Within DFT (r2SCAN), RbBiO3 [Pm-3m, no. 221] is found to have a unit cell volume of 76.50 Å³ and a number of atoms in the cell of 5.